First-principles data

Nb$_{2}$NiSe$_{4}$ in C2/m / r²SCAN / Nb NQCC (absolute value): 18.0 MHz / highest pure quadrupole resonance frequency of niobium: 2.80 MHz
Ba$_{2}$GdMoO$_{6}$ in C2/m / r²SCAN+U / Gd NQCC (absolute value): 202 MHz / highest pure quadrupole resonance frequency of gadolinium: 101 MHz / EFG V$_{zz}$ (Mo): 6.51 ×10²¹ V/m² / molybdenum electric field gradient (EFG) asymmetry parameter: 0.07 / Mo NQCC (absolute value): 3.46 MHz / highest pure quadrupole resonance frequency of molybdenum: 1.04 MHz